Simulation summary

Calculations on TmSc2CoGe3 (C2/m) with DFT-PBE yield a unit cell volume of 518.0 Å³, a number of formula units Z of 4 and a volume per atom of 18.50 Å³.
With PBE+U, we obtain for Gd3Fe11B4 (P6/mmm) a unit cell volume of 225.9 Å³ and a number of formula units Z of 1.
Calculations on InSnSb (P3m1) with DFT-PBEsol yield a unit cell volume (Z = 1) of 85.13 Å³.
Calculations on ScBi2AsSe4Te2 (Cm) with PET-OMAD-S+D3(BJ) (machine-learned potential) yield a unit cell volume of 510.9 Å³ and a number of formula units Z of 2.
With DFT-PBEsol, we obtain for CaPdGa2Sn (Fmm2) a unit cell volume of 415.2 Å³, a number of formula units Z of 4 and a volume per atom of 20.76 Å³.
Calculations on MgRh2In (Fm-3m) with DFT-HSE06 yield a unit cell volume (16 atoms) of 247.9 Å³.
With PET-OMat-S (machine-learned potential), we obtain for IrPtGeSi (Pmn21) a unit cell volume (8 atoms) of 124.7 Å³.
With DFT-r2SCAN, we obtain for Fr2Li3I4Br (C2/m) a unit cell volume (20 atoms) of 772.7 Å³.
With DFT-PBEsol, we obtain for thortveitite-type Sc2Ge2O7 (C2/m) a unit cell volume (Z = 2) of 273.9 Å³.
Calculations on NbW3S8 (P-6m2) with GFN1-xTB (tight binding) yield a unit cell volume of 203.1 Å³ and a number of formula units Z of 1.
Calculations on GeSiO4 (P63mc) with SevenNet-l3i5 (machine-learned potential) yield a unit cell volume of 229.8 Å³ and a number of formula units Z of 2.
With DFT-r2SCAN, we obtain for Ba2CaAl3Si3 (P-31m) a unit cell volume (Z = 2) of 470.2 Å³.
Calculations on fluorite-type cobalt disilicide with PET-OMat-S (machine-learned potential) yield a unit cell volume of 153.7 Å³ and a number of formula units Z of 4.
With DFT-PBE, we obtain for hcp yttrium (P63/mmc) a unit cell volume (2 atoms) of 65.64 Å³.
Calculations on VSiGe (P3212) with PET-OMat-S (machine-learned potential) yield a unit cell volume (Z = 3) of 123.9 Å³.
With DFT-PBEsol, we obtain for BaLaAuTe3 (Cmcm) a unit cell volume (Z = 4) of 778.6 Å³.
With PET-OMat-S (machine-learned potential), we obtain for Hf4AuIn3 (I4/mmm) a unit cell volume of 335.7 Å³ and a number of formula units Z of 2.
Calculations on 2H-WSSe with optB88-vdW yield a unit cell volume (Z = 2) of 118.3 Å³.
With DFT-PBEsol, we obtain for Na4CuPdF8 (P-1) a unit cell volume of 179.2 Å³ and a number of atoms in the cell of 14.
Calculations on Lu2BiAlO6 (I4/m) with SevenNet-0 (machine-learned potential) yield a unit cell volume (Z = 2) of 257.6 Å³.
With DFT-PBEsol, we obtain for GeTiCSn (Pmm2) a unit cell volume (Z = 1) of 75.51 Å³.
Calculations on Tb2FeN3 (Immm) with DFT-r2SCAN yield a unit cell volume of 153.1 Å³, a number of atoms in the cell of 12 and a volume per atom of 12.76 Å³.
Calculations on AlB2-type chromium diboride with DFT-PBEsol yield a unit cell volume of 22.13 Å³ and a number of formula units Z of 1.
With MACE-MPA-0 (machine-learned potential), we obtain for La2PdSn3 (Cm) a unit cell volume (Z = 2) of 322.9 Å³ and a volume per atom of 26.91 Å³.